Computed values

- 3R-molybdenum ditelluride: r2SCAN meta-GGA valence band edge slope dE_v/dT at room temperature with fixed lattice parameters 0.05 meV/K, VBM ZPR (fixed lattice) 8 meV, VB edge energy shift ΔEv at room temperature excluding lattice expansion 19 meV